Formula	Space group	System	Method	Remark	Substitutional energy [eV]
Al4TeSe2S	P3m1	I substituting for Se (site 2 of 2), 1 in 8	MACE-MPA-0 (machine-learned potential)	doubtful: it includes the strain energy of another functional's geometry	0.8